Simulation summary

formula; symmetry; case; theory; surface ionization energy [eV]
RuGa3; P42/mnm; (100) surface plane, outermost layer RuGa2, subsurface RuGa2, from the bulk band edges; HSE06; 4.6
distrontium cuprate; Immm; (001) surface plane; r2SCAN+U; 3.1
FeAu2RhO4; R-3m; (10-14) surface plane; r2SCAN+U; 5.0
Zn2I3Cl3; C2; (001) surface plane; r²SCAN; 6.4
calcium selenite; P21/c; (100) surface plane, outermost layer O, subsurface Se, from the bulk band edges; HSE06; 6.8
LaCuTeS; P21/c; (11-1) surface plane; r2SCAN+rVV10; 4.8
Cs2ThCl6; Fm-3m; (111) surface plane, t_film = 6.2 Å; HSE06; 8.0
NaBe4SbO7; P63mc; (0001) surface, ending in Sb over 4 O, from the bulk band edges; r²SCAN; 6.2
BaCuBiSe3; P21/m; (010) surface plane, t_film = 6.2 Å; N12; 4.0
BaUTiO6; P21/c; (011) surface plane, outermost layer O, subsurface O and Ba, from the bulk band edges; r²SCAN; 6.0
Rb2Se5; C2/m; (010) surface, 21.2 Å film; r²SCAN; 4.5
AgInZrTe3; P21/m; (010) surface, 4.1 Å film; r²SCAN; 5.6